First-principles data

## Ba4Pd2O [I4/mmm]
r²SCAN results
energy above the convex hull: 79 meV per atom
atomisation energy per atom: 3.81 eV per atom
total density of states (TDOS) at E$_{F}$: 0.64 per eV per atom
γ$_{bare}$: 10.50 mJ/(mol K²)
theoretical density: 5.75 g cm⁻³

## Ca$_{2}$Ni$_{4}$ZnGa$_{3}$ [P$\bar{4}$m2]
r²SCAN results
energy above the convex hull: 62 meV per atom
atomisation energy per atom: 3.67 eV per atom
total density of states (TDOS) at E$_{F}$: 0.51 per eV per atom
γ$_{bare}$: 12.0 mJ/(mol K²)
theoretical density: 5.99 g cm⁻³

## Hf$_{2}$Nb$_{2}$Ge$_{3}$ [R$\bar{3}$m]
PBEsol+DMFT results
linear specific heat coefficient γ: 5.887 mJ/(mol K²)

## Sm3Si6N11 [P4bm]
r²SCAN results
phonon entropy at 50 K: 16 J/(mol K)
phonon entropy at 100 K: 64 J/(mol K)
phonon entropy at 200 K: 174 J/(mol K)
phonon entropy at 298 K: 280 J/(mol K)
phonon entropy at 600 K: 542 J/(mol K)
phonon entropy at 1000 K: 772 J/(mol K)

## AuCrTe$_{4}$ [P2/m]
r2SCAN+rVV10 results
energy above the convex hull: 0.0 meV per atom
atomisation energy per atom: 3.18 eV per atom
total density of states (TDOS) at E$_{F}$: 0.07 per eV per atom
γ$_{bare}$: 0.96 mJ/(mol K²)
theoretical density: 7.59 g cm⁻³
spin-orbit-corrected formation energy per atom: -0.247 eV per atom

## Ir$_{2}$CoZn [P4mm], (110) surface plane, 5.7-Å-thick slab
PBEsol+DMFT results
linear specific heat coefficient γ: 27.708 mJ/(mol K²)

## MgNb$_{3}$Ru$_{4}$ [I4/mmm]
r²SCAN results
energy above the convex hull: 0.0 meV per atom
atomisation energy per atom: 6.14 eV per atom
total density of states (TDOS) at E$_{F}$: 0.41 per eV per atom
γ$_{bare}$: 7.84 mJ/(mol K²)
theoretical density: 9.53 g cm⁻³

## ScPtAl [Pnma]
r²SCAN results
energy above the convex hull: 0.0 meV per atom
atomisation energy per atom: 5.67 eV per atom
total density of states (TDOS) at E$_{F}$: 0.44 per eV per atom
γ$_{bare}$: 3.12 mJ/(mol K²)
theoretical density: 8.46 g cm⁻³
spin-orbit-corrected formation energy per atom: -1.229 eV per atom